- NiGe (Cmcm): DFT (r2SCAN) spin polarization of the current (negative for minority spin) 0.00 %, minimum plasma frequency over all directions 4.87 eV, largest principal plasma frequency 6.63 eV, product of bulk resistivity and electron mean free path 9.1 10⁻¹⁶ Ω m², ρ0λ along the optimal transport axis 7.6 10⁻¹⁶ Ω m², ρ × λ (worst-case axis) 14.3 10⁻¹⁶ Ω m²
- cubic cobalt digermanide (Fm-3m, #225): DFT (r2SCAN) spin polarization of the current (negative for minority spin) 0.00 %, minimum plasma frequency over all directions 5.73 eV, largest principal plasma frequency 5.73 eV, product of bulk resistivity and electron mean free path 10.1 10⁻¹⁶ Ω m², ρ0λ along the optimal transport axis 10.1 10⁻¹⁶ Ω m², ρ × λ (worst-case axis) 10.1 10⁻¹⁶ Ω m²
- δ-Ni2Al3 (P-3m1): DFT (r2SCAN) spin polarization of the current (negative for minority spin) 0.00 %, minimum plasma frequency over all directions 4.46 eV, largest principal plasma frequency 5.75 eV, product of bulk resistivity and electron mean free path 14.3 10⁻¹⁶ Ω m², ρ0λ along the optimal transport axis 12.4 10⁻¹⁶ Ω m², ρ × λ (worst-case axis) 20.9 10⁻¹⁶ Ω m²
- trigonal SnSb₂ (P-3m1, #164): r2SCAN+rVV10 spin polarization of the current (negative for minority spin) 0.00 %, square root of the Fermi-surface average of v_F² 14.99 10⁵ m/s, minimum plasma frequency over all directions 9.89 eV, product of bulk resistivity and electron mean free path 7.6 10⁻¹⁶ Ω m², ρ0λ along the optimal transport axis 7.5 10⁻¹⁶ Ω m², ρ × λ (worst-case axis) 7.7 10⁻¹⁶ Ω m²
- cubic TlSrSn₂O₆ (Fm-3m, #225): r2SCAN+rVV10 spin polarization of the current (negative for minority spin) 0.00 %, square root of the Fermi-surface average of v_F² 4.20 10⁵ m/s, minimum plasma frequency over all directions 2.54 eV, product of bulk resistivity and electron mean free path 34.0 10⁻¹⁶ Ω m², ρ0λ along the optimal transport axis 34.0 10⁻¹⁶ Ω m², ρ × λ (worst-case axis) 34.0 10⁻¹⁶ Ω m²
- cubic Y₄MgAg₃ (Im-3m, #229): r2SCAN+rVV10 spin polarization of the current (negative for minority spin) 0.00 %, square root of the Fermi-surface average of v_F² 3.45 10⁵ m/s, minimum plasma frequency over all directions 3.14 eV, product of bulk resistivity and electron mean free path 19.9 10⁻¹⁶ Ω m², ρ0λ along the optimal transport axis 19.9 10⁻¹⁶ Ω m², ρ × λ (worst-case axis) 19.9 10⁻¹⁶ Ω m²
- tetragonal LaThPb₆ (P4/mmm, #123): DFT (r2SCAN) spin polarization of the current (negative for minority spin) 0.00 %, minimum plasma frequency over all directions 5.59 eV, largest principal plasma frequency 5.82 eV, product of bulk resistivity and electron mean free path 12.3 10⁻¹⁶ Ω m², ρ0λ along the optimal transport axis 11.8 10⁻¹⁶ Ω m², ρ × λ (worst-case axis) 13.2 10⁻¹⁶ Ω m²